Co₃Si (cobalt silicide) in I4/mcm
functional: PBEsol+SOC
net moment: 1.73 μB/formula unit

Rb₂CuCoBr₆ (rubidium copper cobalt bromide) in P1̄
functional: r2SCAN+U+rVV10
net moment: 2.0 μB/formula unit